First-principles data

PbZr2AsTe2 in P-4m2 by r²SCAN+rVV10+SOC => conventional cell volume 142.7 Å³, number of formula units Z 1
SrMg2Al2N4 in Cm by PET-OMAD-S (machine-learned potential) => conventional cell volume 221.8 Å³, number of formula units Z 2
Al3Cu3Ni3NbTi2 in Imm2 by HSE => conventional cell volume (Z = 2) 315.3 Å³, volume per atom 13.14 Å³
rock-salt CsBr by PET-OMat-S+D3(BJ) (machine-learned potential) => conventional cell volume (8 atoms) 385.1 Å³
Pb2MgSbBi in Cmc2_1 by GGA-PBEsol => conventional cell volume 605.9 Å³, number of formula units Z 4, volume per atom 30.30 Å³